First-principles data

When Ba$_{2}$YIrO$_{6}$ (Fm$\bar{3}$m, cubic) is calculated with r²SCAN, the volume of the unit cell is 583.2 Å³ and the number of atoms in the cell is 40.
We ran PET-MAD-S 1.6 (machine-learned potential) on Ra$_{4}$S$_{3}$O (C2/m, monoclinic) (remark: doubtful: it relaxed to a cell whose proportions differ from the given one's by over 8%) and found that its unit cell volume is 532.2 Å³, its number of formula units Z is 2 and its volume per atom is 33.26 Å³.
When Hf$_{4}$Ta$_{4}$GaSi$_{3}$ (P2, monoclinic) is calculated with HSE, the unit cell volume (12 atoms) is 208.9 Å³.
When Y$_{8}$C$_{3}$OSe$_{4}$ (R$\bar{3}$m, rhombohedral) is calculated with r²SCAN, the unit-cell volume (hexagonal axes, Z = 3) is 947.5 Å³ and the volume per atom is 19.74 Å³.
We ran GGA-PBEsol on BaAsO$_{3}$ (Fm$\bar{3}$m, cubic) and found that its volume of the unit cell is 520.7 Å³ and its number of atoms in the cell is 40.
When Zr$_{16}$TlPbC$_{8}$Te$_{6}$ (Amm2, orthorhombic) is calculated with r²SCAN, the volume of the unit cell is 1173 Å³ and the number of atoms in the cell is 64.
We ran revTPSS on Pd7In (Fm-3m) and found that its conventional cell volume (Z = 4) is 483.0 Å³.
When MgScRhPd (F$\bar{4}$3m, cubic) is calculated with r²SCAN+SOC, the cell volume V (Z = 4) is 257.9 Å³.
When rock-salt TaC (Fm-3m) is calculated with r²SCAN, the cell volume is 88.80 Å³ and the number of atoms in the cell is 8.
We ran r²SCAN on LiGaSi (P6$_{3}$mc, hexagonal) and found that its unit cell volume (6 atoms) is 97.02 Å³.
When Cd3O2S (P-3m1) is calculated with GGA-PBEsol, the cell volume V (Z = 1) is 90.68 Å³.
When L12 TmIn$_{3}$ is calculated with SCAN+rVV10, the volume of the conventional unit cell (4 atoms) is 94.69 Å³.
When HfZrNi12Sb2 (I4/mmm) is calculated with r²SCAN, the unit cell volume is 404.2 Å³ and the number of atoms in the cell is 32.
We ran r²SCAN on cubic Ti$_{2}$C and found that its unit cell volume is 640.8 Å³, its number of atoms in the cell is 48 and its volume per atom is 13.35 Å³.
When W$_{4}$B$_{3}$ (C2/m, monoclinic) is calculated with r²SCAN, the unit cell volume is 161.0 Å³ and the number of atoms in the cell is 14.
We ran r²SCAN on KCr$_{3}$V$_{2}$S$_{8}$ (C2/m, monoclinic) and found that its unit-cell volume is 519.4 Å³ and its number of atoms in the cell is 28.
When Sr$_{4}$NiPdCu$_{2}$ (Pmma, orthorhombic) is calculated with r²SCAN, the unit cell volume is 498.1 Å³ and the number of atoms in the cell is 16.
When K2Sr(O2)2 (Ibam) is calculated with r²SCAN, the unit cell volume (28 atoms) is 469.0 Å³.
When tetragonal LaC$_{2}$ is calculated with r²SCAN+D3, the volume of the unit cell is 101.6 Å³ and the number of formula units Z is 2.
We ran r²SCAN on MgCuSn2SiAs5 (P1) and found that its cell volume V is 246.9 Å³, its number of formula units Z is 1 and its volume per atom is 24.69 Å³.
When B2 GdCu is calculated with GGA-PBE, the unit cell volume is 43.33 Å³ and the number of formula units Z is 1.
When Ta$_{2}$GaSi (P6$_{3}$/mmc, hexagonal) is calculated with vdW-DF-C09, the unit-cell volume (Z = 2) is 138.5 Å³.
When Hg$_{3}$S$_{2}$Se (I$\bar{4}$m2, tetragonal) is calculated with Stillinger-Weber (force field), the volume of the unit cell (Z = 2) is 313.0 Å³.
When NbWAl (Imma, orthorhombic) is calculated with MACE-MPA-0 (machine-learned potential), the cell volume (Z = 4) is 200.5 Å³.
We ran PET-MAD-S 1.6 (machine-learned potential) on TaMo$_{8}$ (I4/mmm, tetragonal) and found that its cell volume V (18 atoms) is 287.6 Å³.
We ran AM05 on Ti$_{2}$HgN$_{2}$ (P4mm, tetragonal) and found that its conventional cell volume (5 atoms) is 78.24 Å³.
When In3AuP4 (Pmmm) is calculated with GGA-PBEsol, the conventional cell volume (Z = 1) is 162.4 Å³.
We ran GGA-PBEsol on hexagonal LaCl$_{3}$ and found that its conventional cell volume is 208.2 Å³, its number of atoms in the cell is 8 and its volume per atom is 26.03 Å³.
We ran GGA-PBE on CuBF$_{4}$ (Cmcm, orthorhombic) (remark: doubtful) and found that its unit cell volume (Z = 4) is 343.1 Å³.
We ran BLYP on Na$_{2}$ZnGe$_{2}$S$_{6}$ (Cc, monoclinic) (remark: it relaxed far from the starting structure) and found that its unit cell volume (44 atoms) is 1152 Å³ and its volume per atom is 26.18 Å³.
We ran r²SCAN+SOC on BaPtZn$_{3}$ (I4mm, tetragonal) and found that its cell volume (Z = 2) is 213.2 Å³ and its volume per atom is 21.32 Å³.
When CaRu$_{2}$As$_{2}$ (I4/mmm, tetragonal) is calculated with r²SCAN, the unit-cell volume is 181.0 Å³ and the number of atoms in the cell is 10.